Computed values

AgTaWO6 (silver tantalum tungsten oxide) (R3, No. 146) / DFT-r2SCAN / average atomic basin volume of silver from Bader analysis 16.1 Å^3 / average atomic basin volume of tantalum from Bader analysis 9.1 Å^3 / average atomic basin volume of tungsten from Bader analysis 8.6 Å^3 / average atomic basin volume of oxygen from Bader analysis 13.4 Å^3